First-principles data

formula	functional	(V_compound − V_elements)/V_elements [%]	formation enthalpy ΔHf [eV/atom]	E(compound) − E(competing phases) [eV/atom]
Cu3Sn with Ni on 3 of 30 Cu sites	r²SCAN	-10.1	-0.0192	0.040